Within MACE-MPA-0 (machine-learned potential), iron monoboride (space group I4₁/amd) is found to have a unit cell volume of 124.6 Å³ and a number of atoms in the cell of 16.

Within HSE06+D3, B2O3 (space group P212121) is found to have a unit cell volume (Z = 4) of 204.6 Å³.

rhenium ditelluride (space group P3̄m1) was studied in LDA, where its unit cell volume (Z = 1) equals 72.14 Å³.

TaNb3Mo4 (space group P2/m) was studied in HSE06, where its unit cell volume equals 131.8 Å³ and its number of formula units Z equals 1.